DD-RSH-CAM predicts that C<sub>As</sub> in Ca<sub>3</sub>Cu<sub>2</sub>Zn<sub>2</sub>As<sub>4</sub> (P-3m1) (Wyckoff 2d, x = 1/3, y = 2/3, z = 0.39) has a transition level above valence band (0/-1) of 0.00 eV and a transition level below conduction band (0/-1) of 0.77 eV. PBE0 gives O<sub>N</sub>–B<sub>Si</sub> in sinoite (disilicon dinitride oxide) a transition level above valence band (+1/0) of 0.41 eV and a transition level above valence band (0/-2) of 6.11 eV.